First-principles data

We ran HSE06 on C$_{14}$H$_{10}$N$_2$O$_4$PtS$_4$ (P$\bar{1}$) and found that its computed minimum direct band gap is 1.70 eV, its computed SOC-corrected band gap is 1.60 eV and its computed direct gap E$_g$,dir with spin-orbit coupling included is 1.60 eV.
When La$_2$NiPdP$_2$ (P$\bar{6}$m2) is calculated with r2SCAN, the interband ε$_2$ at 0.5 eV is 10, the interband ε$_2$ at 0.75 eV is 3.7, the interband ε$_2$ at 1 eV is 7.4, the interband ε$_2$ at 1.25 eV is 23, the interband ε$_2$ at 1.5 eV is 19 and the interband ε$_2$ at 2 eV is 13.
When Ba2Zn7F18 (P-1) (at 300 K) is calculated with r2SCAN, the lattice contribution to the thermal conductivity along a within one grain of size 100 nm is 1.5 W/mK, the lattice thermal conductivity along the b axis within a single 100 nm grain is 1.6 W/mK and the κ$_L$ ∥ c (within one 100 nm grain) is 1.6 W/mK.
When Dy$_3$CuO (Cmcm) is calculated with r2SCAN with the coupling to phonons, the Sommerfeld constant from r2SCAN with any spin-orbit coupling correction included is 10.37 mJ/(mol K²).
When BaPdPtAl$_5$ (Imm2) is calculated with r2SCAN, the magnitude of C$_Q$(Pd) is 16.4 MHz and the highest ν$_{NQR}$(Pd) is 4.70 MHz.
When Pm-3m Ni3Ge(100) on P21/c TaON(100) is calculated with r2SCAN+rVV10 (remark: this method failed a lab check: work of separation), the work of separation is 2.36 J/m^2.
We ran HSE06 on a neutral chlorine self-interstitial in Cs$_3$MnCl$_5$ (I4/mcm) (36-atom cell) (remark: doubtful) and found that its computed largest gap near E$_F$ is 2.186 eV.
When Sn2Se3S (R-3m) is calculated with r2SCAN+rVV10, the V/N is 25.9 Å³/atom.
When Ag3GaBr2F6 (C2/m) is calculated with r2SCAN, the magnetization M is 0.00 μB per atom.
We ran MACE-MPA-0 (machine-learned potential) on Ti$_3$Fe$_2$Ga$_3$ (P$\bar{6}$2m) and found that its softest optical mode frequency at q = 0 (negative if unstable) is 100.5 cm-1.
When CaY$_2$Te$_4$ (P2/m) is calculated with DD-r2SCANH with spin-orbit coupling, the lowest direct band-to-band transition energy minus band gap in DD-r2SCANH is 0.00 eV.
When Dy2HoIn3Te6 (C2/m) is calculated with r2SCAN+rVV10, the NN Ho–Te separation is 3.07 Å, the NN Dy–Te separation is 3.08 Å and the NN In–Te separation is 3.37 Å.
We ran r2SCAN on the CuO (112) surface (P4$_2$/mmc) (CuO-terminated, with CuO beneath) and found that its surface relaxation Δz of the outer O atoms (relative to the slab center, outward positive) is -0.04 Å and its surface relaxation Δz of the outer Cu atoms (relative to the slab center, outward positive) is -0.13 Å.
When AgInS$_2$(110) (I$\bar{4}$2d) on AgGaSe$_2$(110) (I$\bar{4}$2d), fit 3 is calculated with r2SCAN+rVV10, the work of separation is 0.51 J/m^2, the smallest atom-to-atom distance between the two slabs is 2.35 Å and the interfacial dipole shift is -0.09 eV.
When Ca$_2$MgCu$_3$As$_4$ (P$\bar{4}$m2) is calculated with r2SCAN, the 450 nm reflectance is 41 %, the 550 nm reflectance is 39 %, the 633 nm reflectance is 32 % and the 650 nm reflectance is 31 %.
When Cmc21 Ag2GeS3(110) on P-4m2 HgCdTe2(001) [zincblende (100)] is calculated with r2SCAN+rVV10 with HSE06 band edges, the ΔE$_v$ (Ag$_2$GeS$_3$ relative to HgCdTe$_2$) is -0.28 eV and the ΔE$_c$ (Ag$_2$GeS$_3$ relative to HgCdTe$_2$) is 0.91 eV.